* InIr2Sc (No. 225), using the ScNi2In cell parameters: TPSS average DOS within approximately ±0.2 eV of the Fermi level 0.122 states/eV per atom
* AlPt6Y2 (No. 12): DFT (LDA) average DOS within approximately ±0.2 eV of the Fermi level 0.439 states/eV per atom